Compound & Space group & Method & Result \\
\hline
F$_8$GeSn$_2$ & C2/m & r²SCAN+rVV10 & bulk modulus 21 GPa \\
HgCdTe2 & Pbam & r²SCAN+D3 & bulk modulus 27 GPa; modulus of rigidity 12 GPa; Young's modulus (Y) 30 GPa \\